DFT results

Q: What does r²SCAN give for monoclinic RuYPb2O6 [C2/m]?
A: The magnetic moment per formula unit is 0.00 μB.

Q: What does r2SCAN+U+rVV10 give for BaCaCo2O5 [P4/nbm]?
A: The net moment is 0.00 μB/formula unit.

Task: estimate the r²SCAN result for Zr3Be5Zn [Cm].
Answer: magnetic moment 0.00 μB/formula unit

Task: estimate the LDA result for rhombohedral Bi2MnTe4 [R-3m] (remark: other calculations of this phase find no net moment).
Answer: magnetic moment per formula unit 5.00 μB

Q: What does HSE06 give for triclinic TiZr3O8 [P-1]?
A: The magnetic moment is 0.00 μB per formula unit.

Task: estimate the HSE06+D3 result for rhombohedral AlSeBr [R3m].
Answer: magnetic moment 0.00 μB/formula unit

Q: What does r2SCAN+U give for Ca2ScCrO6 [P21/c]?
A: The net magnetic moment is 1.0 μB/formula unit.

Task: estimate the r2SCAN+rVV10 result for monoclinic Nb2FeSe6 [C2/m].
Answer: total magnetic moment per formula unit 0.00 μB

Task: estimate the r²SCAN result for Cu2In2SiS6 [C2].
Answer: magnetic moment 0.00 μB/formula unit

Task: estimate the r2SCAN+rVV10 result for tetragonal CoSe [P4/nmm].
Answer: magnetic moment 0.00 μB per formula unit

Q: What does HSE06 give for tetragonal CaPoF6 [P4_2/m]?
A: The magnetic moment is 0.00 μB/formula unit.

Task: estimate the r2SCAN+rVV10 result for Ba5La3Sb6 [P21].
Answer: net moment per formula unit 0.00 μB

Task: estimate the r²SCAN result for trigonal V2Ba2LiNaO8 [P-3m1].
Answer: net magnetic moment 0.00 μB per formula unit

Q: What does r2SCAN+rVV10 give for monoclinic PtMnZn37HgTe40 [Pm] (remark: the magnetic order is undecided)?
A: The magnetic moment is 3.74 μB per formula unit.

Q: What does r²SCAN give for DyCoCd [Cmcm] (remark: 4f moments left out)?
A: The net magnetic moment is 0.00 μB per formula unit.

Q: What does r²SCAN give for cubic SnTiRa2O6 [Fm-3m]?
A: The net magnetic moment is 0.00 μB/formula unit.

Task: estimate the r²SCAN result for LuHfFe4 [F-43m].
Answer: total spin moment per formula unit 7.1 μB

Q: What does r²SCAN give for monoclinic PuPtBa2O6 [C2/m]?
A: The net magnetic moment is 2.0 μB per formula unit.

Q: What does r2SCAN+rVV10 give for monoclinic Cu4La2O7 [C2/m]?
A: The total spin moment is 0.00 μB/formula unit.

Task: estimate the r²SCAN result for tetragonal Al4PtGd2Si2 [I4/mmm] (remark: other calculations of this phase find no net moment).
Answer: total magnetic moment 14.34 μB/formula unit

Q: What does r2SCAN+U+rVV10 give for MnTiCl6 [P-31m]?
A: The net magnetic moment is 0.00 μB per formula unit.

Q: What does LDA give for Ti3Ru5 [Im-3m] (remark: another spin order may be lower)?
A: The net magnetic moment is 1.22 μB per formula unit.

Task: estimate the r2SCAN+U result for trigonal V3Ba2Cs2F12 [P-3m1].
Answer: net magnetic moment 0.00 μB per formula unit

Q: What does r²SCAN give for hexagonal Tl2Hg3Gd [P6_322]?
A: The total magnetic moment per formula unit is 0.00 μB.